| crystal | space group | case | theory | result |
|---|---|---|---|---|
| CsTmCdTe3 | Cmcm | at 300 K | r²SCAN+rVV10 | median phonon mean free path for heat conduction 16 nm; median group velocity of heat-carrying phonons 1.3 km s⁻¹; median lifetime of heat-carrying phonons 12 ps |
| ScRhIrGa | Pmmm, no. 47 | Mössbauer signal from 193Ir nuclei | r2SCAN | Ir Mössbauer isomer shift with respect to iridium metal -0.10 mm/s |
| LaY$_2$Zr | R3m, no. 160 | - | r2SCAN | net spin moment 0.0 Bohr magnetons per atom |
| Au$_3$Ag$_2$In$_2$ | P$\bar{1}$, no. 2 | - | r2SCAN | unit-cell edge length a 4.215 Å; unit-cell edge length b 5.097 Å; c 6.749 Å; ρ 13.15 g/cm^3; mean distance to the closest neighbouring atom 2.902 Å; minimum nearest-neighbour distance 2.887 Å |
| chalcopyrite AgTlSe$_2$ | - | - | AM05 | lowest optical-branch frequency at the BZ center (negative for an imaginary mode) 26.37 1/cm |
| PbAcO2I | P21/m | - | HSE06 | calculated minimum direct energy gap 4.08 eV; calculated band gap including spin-orbit coupling 3.66 eV; calculated smallest direct gap including spin–orbit coupling (SOC) 3.86 eV |
| LaInS2 | R-3m | +3% biaxial strain in the (0001) plane, other dimensions held | WC | calculated direct band gap 1.989 eV |
| C$_6$H$_7$BrClN | Pca2$_1$, no. 29 | - | r²SCAN+rVV10 | ΔE$_{hull}$ 165 meV/atom; cohesion energy 4.57 eV per atom; ρ 1.89 g/cm^3 |